Calculations on MgOsF6 (R-3) with r2SCAN yield a cohesive energy with spin-orbit coupling of 4.46 eV/atom.

With r²SCAN+rVV10, we obtain for OsC6N4H8Cl4 (P-1) a cohesive energy with spin-orbit coupling of 4.46 eV/atom.